Computed values

SrAu4Sn12 (Im-3) / r²SCAN / electrons per atom (filled shells, Au 5d) 9.5 / band centre from the Fermi level (filled shells, Au 5d) -5.37 eV / electrons per atom (filled shells, Sn 5s) 1.6 / band centre from the Fermi level (filled shells, Sn 5s) -7.09 eV / electrons per atom (filled shells, Sn 5p) 2.7 / band centre from the Fermi level (filled shells, Sn 5p) -2.87 eV
Al$_{3}$MgCa (I$\bar{4}$m2, No. 119) / r²SCAN / electrons per atom (filled shells, Al 3p) 2.8 / band centre from the Fermi level (filled shells, Al 3p) -2.64 eV